DFT results

Crystal  Symmetry  Method  Result
K2CAs2  C2/m  PET-OMAD-S (machine-learned potential)  unit cell volume (10 atoms) 307.0 Å³
Ta8Si3Ge  P422  MACE-MPA-0 (machine-learned potential)  unit cell volume 196.3 Å³; number of formula units Z 1